First-principles data

| Crystal | Symmetry | Method | Result |
|---|---|---|---|
| Ba2MgP2 | Cmc2_1, No. 36 | DFT-PBEsol | unit cell volume 588.8 Å³; number of formula units Z 4 |
| Fe2Ga3 | P-3m1, No. 164 | MACE-MPA-0 (machine-learned potential) | cell volume V (5 atoms) 73.18 Å³ |
| TlI3 | Pnma, No. 62 | DFT-PBEsol | unit-cell volume (16 atoms) 612.0 Å³ |
| MgMnMo3O8 | P6_3mc, No. 186 | DFT-HSE06 | unit cell volume 290.7 Å³; number of formula units Z 2 |